First-principles data

Calculations on In₄As₂S₃ (#36) with r2SCAN+rVV10 yield a volume of 27.8 Å³ per atom.
Calculations on La₂O₂Te (#194) with r2SCAN yield an energy above hull of 115 meV/atom, a cohesive energy of 6.35 eV/atom, a density of 6.39 g/cm³ and a formation energy with spin-orbit coupling of -3.185 eV/atom.
Calculations on Cu₂NiSiO₅ (#12) with Boltzmann equation in the hybrid HSE06 (remark: without scattering by spins) yield a ratio of the best direction's lattice thermal conductivity to the worst's at 300 K by the Boltzmann equation in HSE06 of 2.38, a lattice thermal conductivity in its worst direction at 300 K by the Boltzmann equation in HSE06 of 3.12 W/(m K), a mean lattice thermal conductivity at 300 K by the Boltzmann equation in HSE06 of 4.94 W/(m K) and a mean lattice thermal conductivity in HSE06 at 300 K in grains of 20 nm of 2 W/(m K).
Calculations on the (10-11) surface of Ca3Ga3Ge3O14 (P321) (ending in 2 O over Ga) with r2SCAN yield a work function of 6.27 eV.
With r2SCAN with hybrid band edges, we obtain for a film of a-Sr₀.₇Ga₀.₃O₁.₁₅ on Ge (remark: a learned potential made the glass; this method failed its lab check) an electron barrier of 1.723 eV and a hole barrier of 2.655 eV.
With BEEF-vdW, we obtain for copper-site gold in Zr₅CuSb₃ (#193) (site fraction 1/4) a density of states within about 0.4 eV of the Fermi level of 0.617 states/eV per atom.
With r2SCAN, we obtain for GaHfF₅ (#15) a volume of 17.4 Å³ per atom.
Calculations on the cubic ZnS (110)/cubic CuBr (110) heterointerface with r2SCAN+rVV10 with dielectric-dependent hybrid r2SCAN band edges (remark: not checked against measurements) yield a valence offset (film less substrate) of -0.99 eV and a conduction offset (film less substrate) of 0.29 eV.
Calculations on IrPTe (#61) with HSE06 with spin–orbit coupling yield a undoped Seebeck coefficient (900 K) of -120 μV/K.
With r2SCAN+U+rVV10, we obtain for CoSeO3·H2O (P21/c) a nearest neighbours (H–O) of 0.98 Å, a nearest neighbours (Se–O) of 1.67 Å and a nearest neighbours (Co–O) of 2.04 Å.
Calculations on RbAlSiO4 (Pna21) with Meep, on r2SCAN with the gap of HSE06 yield an efficiency of a flat lens's zone at 365 nm of 18.6 %.
Calculations on Sr₃V₂H₂O₅ (#71) with r2SCAN yield an electron mass (along b) of 1.1 m_e, an electron mass (along c) of 1.3 m_e and an electron mass (along a) of 7.4 m_e.